Crystal & Space group & Theory & Result \\
\hline
Cu2InVS4 & Ama2 & r²SCAN & average Bader charge of Cu 0.53 e; average Bader charge of In 0.77 e; average Bader charge of V 1.52 e; average Bader charge of S -0.84 e \\
Bi$_{3}$ScSr & Pbcm & r2SCAN+rVV10 & average Bader charge of Sr 1.38 e; average Bader charge of Sc 1.46 e; average Bader charge of Bi -0.95 e \\
SnCdGeAsP & P1 & r²SCAN & average Bader charge of Cd 0.49 e; average Bader charge of Sn 0.59 e; average Bader charge of Ge 0.38 e; average Bader charge of As -0.70 e; average Bader charge of P -0.77 e \\
ZnCu$_{2}$Ca & P6$_{3}$/mmc & r²SCAN & average Bader charge of Ca 1.39 e; average Bader charge of Cu -0.60 e; average Bader charge of Zn -0.19 e \\
Pt$_{4}$Pd$_{2}$Mg$_{2}$P & I4/mmm & r²SCAN & average Bader charge of Mg 1.65 e; average Bader charge of Pd -0.37 e; average Bader charge of Pt -0.78 e; average Bader charge of P 0.57 e \\
ThGdKTe$_{6}$ & Amm2 & r2SCAN+rVV10 & average Bader charge of K 0.81 e; average Bader charge of Gd 1.72 e; average Bader charge of Th 2.00 e; average Bader charge of Te -0.76 e \\
BiGa$_{2}$Sr$_{5}$ & I4/mcm & r²SCAN & average Bader charge of Sr 1.22 e; average Bader charge of Ga -1.87 e; average Bader charge of Bi -2.25 e \\
Pt$_{6}$Ca$_{2}$As & C2/m & r²SCAN & average Bader charge of Ca 1.43 e; average Bader charge of Pt -0.52 e; average Bader charge of As 0.27 e \\
Ni$_{8}$P & I4/mmm & r²SCAN & average Bader charge of Ni 0.05 e; average Bader charge of P -0.36 e \\
Pd$_{3}$RuY$_{2}$Si$_{4}$ & P$\bar{4}$m2 & r²SCAN & average Bader charge of Y 1.77 e; average Bader charge of Ru -0.93 e; average Bader charge of Pd -0.87 e; average Bader charge of Si 0.00 e \\
TiPbO$_{3}$ & R$\bar{3}$ & r²SCAN & average Bader charge of Pb 1.34 e; average Bader charge of Ti 2.35 e; average Bader charge of O -1.23 e \\
BaHTe & R3m & r2SCAN+rVV10 & average Bader charge of Ba 1.41 e; average Bader charge of H -0.04 e; average Bader charge of Te -1.37 e \\
NpPd$_{2}$K$_{2}$Se$_{4}$ & C2/m & r2SCAN+rVV10 & average Bader charge of K 0.80 e; average Bader charge of Pd 0.01 e; average Bader charge of Np 1.83 e; average Bader charge of Se -0.86 e \\
double perovskite MoLa$_{2}$LiO$_{6}$ & - & r2SCAN+U & average Bader charge of Li 0.91 e; average Bader charge of La 2.16 e; average Bader charge of Mo 2.59 e; average Bader charge of O -1.30 e \\
VC$_{2}$O$_{6}$ & C2/c & r2SCAN+U & average Bader charge of V 2.32 e; average Bader charge of C 2.43 e; average Bader charge of O -1.20 e \\
CoDyC$_{2}$ & Amm2 & r²SCAN & average Bader charge of Dy 1.79 e; average Bader charge of Co 0.13 e; average Bader charge of C -0.96 e \\
AlLa$_{5}$Te$_{4}$ & I4/m & r2SCAN+rVV10 & average Bader charge of La 1.46 e; average Bader charge of Al -1.65 e; average Bader charge of Te -1.41 e \\
FeErC$_{2}$ & Amm2 & r²SCAN & average Bader charge of Er 1.79 e; average Bader charge of Fe 0.40 e; average Bader charge of C -1.10 e \\
CuPtNi & I4mm & r²SCAN & average Bader charge of Ni 0.23 e; average Bader charge of Pt -0.41 e; average Bader charge of Cu 0.19 e \\
Au$_{2}$Cu$_{9}$Pt & P4/mmm & r²SCAN & average Bader charge of Pt -0.70 e; average Bader charge of Cu 0.21 e; average Bader charge of Au -0.57 e \\
Ti$_{2}$KF$_{7}$ & P2/m & r2SCAN+U & average Bader charge of K 0.92 e; average Bader charge of Ti 2.23 e; average Bader charge of F -0.77 e \\
Hf$_{2}$MgCs$_{2}$Te$_{6}$ & C2/m & r2SCAN+rVV10 & average Bader charge of Cs 0.78 e; average Bader charge of Mg 1.65 e; average Bader charge of Hf 1.90 e; average Bader charge of Te -1.17 e \\
In$_{3}$Cu$_{2}$NiZrSc$_{2}$ & Amm2 & r²SCAN & average Bader charge of Sc 1.53 e; average Bader charge of Zr 1.44 e; average Bader charge of Ni -0.91 e; average Bader charge of Cu -1.21 e; average Bader charge of In -0.39 e \\
Pd$_{2}$ScCaAs$_{2}$ & P6$_{3}$/mmc & r²SCAN & average Bader charge of Ca 1.44 e; average Bader charge of Sc 1.64 e; average Bader charge of Pd -0.69 e; average Bader charge of As -0.85 e \\